{"formula": "AuNa2P", "sg": "Cmcm", "xc": "PBEsol, harmonic, at constant volume", "harmonic heat capacity at 298 K by PBEsol [J/(mol K)]": 94.4}